compound & symmetry & system & theory & remark & result \\
\hline
monoclinic SrLaZrTaO₄N₂ & P2₁ & - & DD-RSH-CAM with spin-orbit coupling & - & computed excess of the least direct gap over the band gap by DD-RSH-CAM 0.02 eV \\
triclinic Er₂(SeO₃)₃ & P1̄ & - & r2SCAN meta-GGA & 4f levels left out & energy above hull 0.0 meV/atom; density 5.70 g/cm³ \\
monoclinic Au₂Ga & P2₁/m & - & r2SCAN meta-GGA & - & reflectance (450 nm) 64 %; reflectance (550 nm) 66 %; reflectance (633 nm) 67 %; reflectance (650 nm) 67 % \\
BaCr2Te4 & P2/c & - & r2SCAN meta-GGA & the magnetic order is undecided & largest atomic moment 3.21 μB; magnetisation 0.00 T; lead of parallel spins over the best other order 0.0 meV per magnetic atom \\
orthorhombic Na₂AuBi & Cmcm & electrons as charge carriers & r²SCAN with spin–orbit coupling & The undoped crystal's own electrons and holes change the coefficient by 10 μV/K or more up to 10¹⁸ per cm³ at 300 K, up to 10¹⁹ at 600 K and up to 10²⁰ at 900 K, and the second set's often at heavier doping and lower temperature too. Those values hang on the gap, and on giving electrons and holes the same relaxation time. r2SCAN usually makes a gap too narrow. HSE06 gives these bands a gap of 0.39 eV & Seebeck coefficient at 300 K (doping 1e+18 per cm³) -418 μV/K; Seebeck coefficient at 300 K (doping 1e+19 per cm³) -241 μV/K; Seebeck coefficient at 300 K (doping 1e+20 per cm³) -82 μV/K; Seebeck coefficient at 300 K (doping 1e+21 per cm³) -32 μV/K \\
ZrPt8 & I4/mmm & temperature: 300 & Boltzmann equation in r²SCAN & - & mean width of the phonons, as a share of their frequency, at 300 K by the Boltzmann equation in r2SCAN 1.16 % \\
Pm-3m NbO(100) on Fd-3m Si(100) & - & - & r²SCAN+rVV10 & - & shortest distance across 2.51 Å; interface dipole -1.36 eV \\
monoclinic Sn₃Ge₇Si₂ & Cm & -2% equibiaxial strain in (010) & r2SCAN meta-GGA & - & lattice constant a 15.12 Å; lattice constant b 4.151 Å; lattice constant c 9.686 Å; density 5.230 g/cm³; mean distance to the nearest neighbour 2.459 Å; shortest distance from Ge to its first shell of neighbours 2.368 Å \\
monoclinic GdMoN₃ & C2/c & T = 600 K & r2SCAN meta-GGA & - & frequency below which heat is carried in 100 nm grains (50%) 60 cm-1; frequency below which heat is carried in 100 nm grains (90%) 277 cm-1 \\
orthorhombic KMnCl₃ & Pnma & - & r²SCAN+U & - & electron mass (along b) 0.91 m_e; electron mass (along a) 3.1 m_e \\
hexagonal SiC & P6₃mc & P incorporated on the Si sublattice (PSi), Wyckoff 2b, x = 1/3, y = 2/3, z = 0.44, at the chemical potential limit most favourable to the defect & r²SCAN with HSE06 band edges & further charges may be stable & formation energy with Fermi level at valence band top (charge +1) -1.37 eV; formation energy with Fermi level at valence band top (charge 0) 1.44 eV \\
RhO2 on GaAs(001) & - & - & r²SCAN with HSE06 band edges & this method failed its lab check & electron barrier 1.20 eV; hole barrier 0.03 eV \\
hafnium(101̄1) with a nickel monoaluminide (110) overlayer & - & - & r²SCAN+rVV10 & - & work of separation 3.74 J/m²; shortest distance across 2.47 Å; contact potential 0.911 eV \\
hexagonal Sc₄SbS₃(101̄1) & P6₃/mmc & Sb (out of ScSb) termination above Sc, Sc, S, ScS, ScSb, S, Sc (out of ScSb) and Sc & r2SCAN meta-GGA & - & work function 3.46 eV \\
tetragonal La₃ScIn₁₂ & P4/mmm & - & r2SCAN meta-GGA & - & interband ε2 (0.5 eV) 69; interband ε2 (0.75 eV) 34; interband ε2 (1 eV) 45; interband ε2 (1.25 eV) 43; interband ε2 (1.5 eV) 38; interband ε2 (2 eV) 22 \\
a-S₅₆Sb₄₄ & - & - & r²SCAN+rVV10 & a learned potential made the glass; this method failed its lab check; its conductivities tend to be low & Allen-Feldman thermal conductivity (100 K) 0.163 W/(m K); Allen-Feldman thermal conductivity (150 K) 0.185 W/(m K); Allen-Feldman thermal conductivity (200 K) 0.197 W/(m K); Allen-Feldman thermal conductivity (250 K) 0.203 W/(m K); Allen-Feldman thermal conductivity (400 K) 0.211 W/(m K); Allen-Feldman thermal conductivity (500 K) 0.213 W/(m K) \\
AlN/Al0.125Ga0.875N on AlN(0001) & - & - & HSE06 with spin–orbit coupling & this method failed a lab check: barrier for holes & hole barrier from the first layer into the second -0.768 eV \\
Ca4Al2Si2O11 & C2 & B on Si's site, in the growth that favours it most & r²SCAN with HSE06 band edges & - & formation energy with Fermi level at valence band top (charge +1) 1.35 eV; formation energy with Fermi level at valence band top (charge 0) 1.76 eV; formation energy with Fermi level at valence band top (charge -1) 2.85 eV \\
tetragonal TiGeSb(113) & P4/nmm & - & r2SCAN meta-GGA & - & work function 4.59 eV \\
tetragonal CaPd₂GeSi & I4mm & - & r2SCAN meta-GGA & - & volume 18.0 Å³ per atom \\
monoclinic Rb₂Li₂ZrS₄ & C2/m & - & r2SCAN meta-GGA & - & field gradient Vzz (Rb) -4.01 ×10²¹ V/m²; field gradient's asymmetry (Rb) 0.16; quadrupole coupling size (Rb) 12.9 MHz; highest NQR line (Rb) 6.50 MHz; field gradient Vzz (Li) -0.047 ×10²¹ V/m²; field gradient's asymmetry (Li) 0.23 \\
ZrPt2S2Se4 & Cm & - & rVV10 & - & mean electron effective mass 0.36 electron masses \\
Y4Zn & C2/m & - & r2SCAN meta-GGA & - & mean Bader charge (Y) 0.58 e; mean Bader charge (Zn) -2.12 e \\
tetragonal Rb₂NaNbO₄ & I4̄2m & - & TM & - & formation energy -2.13 eV per atom \\
orthorhombic Sc₂IrPdIn₄ & Amm2 & - & r2SCAN meta-GGA & - & field gradient Vzz (Pd) 2.19 ×10²¹ V/m²; field gradient's asymmetry (Pd) 0.05; quadrupole coupling size (Pd) 35.0 MHz; highest NQR line (Pd) 10.5 MHz \\
Hf7TiO16 & P1 & - & r2SCAN meta-GGA & - & Frohlich binding (hole) 251 meV; Frohlich binding (electron) 627 meV \\
BiNbSb2Te6 & P-3m1 & - & r²SCAN+rVV10 & - & density 6.96 g/cm³; energy above competing phases 148 meV/atom; cohesive energy 3.14 eV/atom; states at Fermi level 0.52 per eV per atom \\
tetragonal Zn₁₆PbSn₇Si₈P₃₂ & P4̄ & - & r²SCANh & - & net magnetic moment 0.00 μB per atom \\
Cu2GaSe2S & Cc & - & r2SCAN meta-GGA & - & states at the Fermi level per eV per atom of its element (Cu 3d) 0.59; states at the Fermi level per eV per atom of its element (Ga 4s) 0.010; states at the Fermi level per eV per atom of its element (Ga 4p) 0.043; states at the Fermi level per eV per atom of its element (Se 4p) 0.50; states at the Fermi level per eV per atom of its element (S 3p) 0.53 \\
In(SeO3)Cl & Pbca & - & r²SCAN+rVV10 & - & field gradient Vzz (In) -6.50 ×10²¹ V/m²; field gradient's asymmetry (In) 0.98; quadrupole coupling size (In) 121 MHz; highest NQR line (In) 18.5 MHz; field gradient Vzz (Se) -37.6 ×10²¹ V/m²; field gradient's asymmetry (Se) 0.13 \\
Co2FeSn & P4/mmm & - & r²SCAN+rVV10 & - & density of states within about 0.2 eV of the Fermi level 0.237 states/eV per atom; mean Fermi velocity 6.673 10⁵ m/s; spin polarisation near the Fermi level 21.61 %; largest spin moment on one atom 3.165 μB \\
monoclinic MgAlSiN₃ & Cc & - & HSE06 hybrid DFT & - & volume 10.5 Å³ per atom \\